alpha-sodium vanadium trioxide [C2/c]
functional: DFT (r2SCAN)
energy separation between the two highest valence bands: 0.00 eV

CsRbAuF6 [Cm], +3% biaxial strain in the (010) plane, other dimensions held
functional: DFT (r2SCAN)
remark: doubtful: two programs disagree under PBEsol
shortest bond length from Rb to its first coordination sphere: 2.950 Å
longest Rb bond length in the first coordination shell: 3.307 Å

Rb2YScTe4 [P2/m], Mg on Y's site, in the growth that favours it most
functional: r2SCAN+rVV10 with HSE06 band edges
remark: further charges may be stable
ΔEf(q = 0) with the Fermi energy at the VBM: 0.90 eV
ΔEf(q = -1) with the Fermi energy at the VBM: 1.05 eV

Sr₃Si₂As₄(010) [C2/c], top layer Sr, then SrAs₂
functional: r2SCAN+rVV10
surface relaxation Δz of the outer Sr atoms (relative to the slab center, outward positive): -0.16 Å

calcium metagermanate (CaGeO₃) [C2/c], temperature: 300, mass of: Ge, mass: 28.1
functional: Boltzmann equation in r2SCAN, with Ge's mass set to 28.1
average lattice thermal conductivity at 300 K (BTE, r2SCAN) with the atomic mass of one element changed: 5.21 W/m·K
maximum directional κL at 300 K from the r2SCAN phonon Boltzmann transport equation with one element's mass modified: 6.78 W/m·K
lattice thermal conductivity along the least conductive direction at 300 K (BTE, r2SCAN, one element's atomic mass modified): 4.07 W/m·K
κ_lat anisotropy ratio (max/min) at 300 K from the r2SCAN phonon BTE with mass substitution on a single element: 1.67
r2SCAN BTE isotope-pure κph at T = 300 K, averaged over directions, with one element assigned a different mass: 5.25 W/m·K
average frequency-normalised phonon broadening at 300 K from Boltzmann transport in r2SCAN with a modified mass for one element: 1.75 %

CuVP₂O₈ [P2₁/m], T/K = 600
functional: DFT (r2SCAN)
wavenumber below which vibrational modes carry 50% of the heat current: 65 cm-1
wavenumber below which vibrational modes carry 90% of the heat current: 251 cm-1

RhHoSr₃O₆ [R-3c], T/K = 300
functional: DFT (r2SCAN)
κL: 5.4 W/m·K
isotope-pure lattice thermal conductivity (LTC): 5.5 W/m·K
κL at 100 nm grain size: 3.8 W/m·K
lattice heat diffusivity: 2.2 mm²/s
volumetric specific heat at constant volume: 2.44 MJ/(m³ K)
heat-capacity-weighted anharmonic phonon linewidth as a percentage of frequency: 1.7

strontium nitride fluoride (Sr₂NF) [Fd-3m], Li-on-Sr substitution (Li_Sr)
functional: hybrid DFT (HSE06)
remark: further charges may be stable
ε(0/-) − Ev: 0.60 eV
Ec − ε(0/-): 1.85 eV

CsTe₂O₆ [R-3m]
functional: DFT (r2SCAN)
frequency ω of the strongest infrared-active mode: 351 cm-1
intensity of the strongest IR band: 1997 km/mol
combined IR intensity of all vibrational modes: 9743 km/mol
maximum polar LO phonon wavenumber: 736 cm-1

GaInCa₂F₈ [P2/m]
functional: r2SCAN shifted to the HSE06 gap
static refractive index n(0): 1.62
optical dielectric constant: 2.61
refractive index at a wavelength of 589 nm: 1.66
birefringence Δn at long wavelengths: 0.064
589 nm birefringence: 0.101
Abbe number Vd: 18

C₃FN [P2₁/m], P = 3 GPa
functional: HLE16
remark: doubtful
hole effective mass mh* harmonically averaged over directions: 4.096 m_0

Al₂Ca₃Ge₃ [Cmcm]
functional: DFT (r2SCAN)
reflectivity (450 nm): 54 %
reflectivity (550 nm): 49 %
reflectivity (633 nm): 45 %
reflectivity (650 nm): 45 %

Sn₂UF₈ [C2/m]
functional: r2SCAN+rVV10
principal component of the electric field gradient at the tin site: -18.5 ×10²¹ V/m²
Sn-site field-gradient asymmetry parameter: 0.34

Bi2Ta3Se6 [P63/mcm]
functional: r2SCAN+rVV10
reflectivity (450 nm): 36 %
reflectivity (550 nm): 36 %
reflectivity (633 nm): 36 %
reflectivity (650 nm): 37 %

ZrPtBa₂O₆ [Fm-3m]
functional: DFT (r2SCAN)
principal component of the electric field gradient at the barium site: 0.00 ×10²¹ V/m²
principal component of the electric field gradient at the platinum site: 0.00 ×10²¹ V/m²
principal component of the electric field gradient at the zirconium site: 0.00 ×10²¹ V/m²
principal component of the electric field gradient at the oxygen site: 11.3 ×10²¹ V/m²
O-site field-gradient asymmetry parameter: 0.00
unsigned quadrupole coupling constant (QCC) of O: 6.97 MHz

CuCo2Se2 [P-4m2], double counting: fixed, bands: pbesol, kelvin: 600
functional: PBEsol+DMFT at 600 K with a fixed double counting
magnetic-ion contribution to the states at the poorer edge of the DMFT gap (0 if there is no gap or a wide band sets it): 0.00 %